Calculated properties

compound; space group; theory; remark; result
CaMg3Si4O12; P2/c, #13; r2SCAN; -; net magnetic moment 0.00 μB per formula unit
Rb2MoS3; Cmcm, #63; r²SCAN+rVV10; -; magnetic moment 0.00 μB per formula unit
Heusler Co2MnSn; -; HSE06+D3; in its own antiferromagnetic order; total magnetic moment 0.00 μB per formula unit
YGeRuO6; P312, #149; r2SCAN; -; magnetic moment 0.00 μB/formula unit
VNbO4; Cmmm, #65; PBEsol; other calculations of this phase find no net moment; magnetic moment 1.81 μB per formula unit
CsHg; P-1, #2; PBE; -; net magnetic moment per formula unit 0.00 μB
BiVF6; Fm-3m, #225; r²SCAN+SOC; another spin order may be lower; total magnetic moment 2.00 μB per formula unit
Li2AgBi; F-43m, #216; HSE06; -; total magnetic moment 0.00 μB per formula unit
CBTSe (BaCu2SnSe4); Ama2, #40; r²SCAN+rVV10; -; net moment 0.00 μB per formula unit
K3V7O16; Cm, #8; r²SCAN+U; -; net moment per formula unit 6.00 μB
LiCaN; P4_2/mmc, #131; r2SCAN; -; net moment 0.00 μB per formula unit
Rb3Mg2H7; I4/mmm, #139; r²SCAN+rVV10; -; total magnetic moment per formula unit 0.00 μB